Simulation summary

We ran DFT-PBEsol on TaAlN₂ in No. 156 and found that its directionally averaged resistivity–mean free path product is 13.33 10⁻¹⁶ Ω m², its in-plane ρλ product is 14.72 10⁻¹⁶ Ω m², its out-of-plane (c-axis) ρλ product is 11.20 10⁻¹⁶ Ω m², its Voigt-Reuss-Hill Poisson ratio ν_VRH is 0.346, its polycrystalline longitudinal sound velocity is 6.127 km s⁻¹ and its polycrystalline shear wave velocity is 2.972 km s⁻¹. We ran DFT-r2SCAN on CaZn₂F₆ in No. 136 and found that its magnetic moment is 0.00 μB/atom. We ran DFT-r2SCAN on EuZr₄S₅ in No. 166 and found that its shear modulus is 49 GPa and its Young's modulus E is 127 GPa. When the (11-20) surface of rhombohedral Bi in R-3m (11.5 Å film) is calculated with PET-OMAD-S (machine-learned potential), the specific surface energy is 0.53 J/m2. In the lab, Bi (phase not stated) shows a mean surface energy of 0.5 J/m² (513 K).